cubic SnIrZrLi (F-43m) / AM05 / conventional cell volume (16 atoms): 263.9 Å³ / volume per atom: 16.50 Å³
triclinic C18H14N2O4S (P-1) / r²SCAN+rVV10 / unit cell volume: 763.6 Å³ / number of formula units Z: 2
orthorhombic Rh2Ti2La (Fmmm) / HSE / conventional cell volume: 395.6 Å³ / number of atoms in the cell: 20
Ti3InZn2 (P4/mmm) / PET-OMAD-S (machine-learned potential) / unit-cell volume: 96.24 Å³ / number of formula units Z: 1 / volume per atom: 16.04 Å³
Cs5KSb2 (P-6m2) / r²SCAN / volume of the unit cell: 430.5 Å³ / number of formula units Z: 1 / volume per atom: 53.81 Å³
InGa3Al2As6 (P3m1) / GFN1-xTB (tight binding) / cell volume: 279.7 Å³ / number of formula units Z: 1
SrGe2O5 (P-1) / r²SCAN / conventional cell volume (Z = 2): 191.5 Å³
chalcopyrite lithium gallium telluride / PET-OMat-S (machine-learned potential) / volume of the conventional unit cell: 492.5 Å³ / number of atoms in the cell: 16
C7H7NO3Te (P-1) / r²SCAN+rVV10 / volume of the conventional unit cell: 399.7 Å³ / number of formula units Z: 2
tetragonal TiSn2O4 (P42/mbc) / r²SCAN / unit-cell volume: 431.4 Å³ / number of formula units Z: 4
monoclinic Ti3Y2B2 (P21/c) / r²SCAN / unit-cell volume: 1004 Å³ / number of atoms in the cell: 56
cubic Tl2MnO4 (Fd-3m) / PBE+U / unit cell volume (Z = 8): 843.9 Å³